{"formula": "Hf2MgN3", "sg": "Immm, no. 71", "xc": "r2SCAN meta-GGA", "lowest plasma energy ħω_p over all polarisations [eV]": 4.58, "intermediate principal plasma energy normalized to the largest": 0.88, "solar absorptance of a flat surface [%]": 44, "luminous transmittance in daylight (200 nm film) [%]": 3, "plasmonic figure of merit −ε′/ε″ at 555 nm": 0.00, "reflectance at 555 nm [%]": 35}
{"formula": "Ca9Pd", "sg": "P-31m, no. 162", "xc": "r2SCAN meta-GGA", "lowest plasma energy ħω_p over all polarisations [eV]": 3.23, "intermediate principal plasma energy normalized to the largest": 1, "solar absorptance of a flat surface [%]": 24, "luminous transmittance in daylight (10 nm film) [%]": 66, "plasmonic figure of merit −ε′/ε″ at 633 nm": 2.31, "reflectance at 633 nm [%]": 79}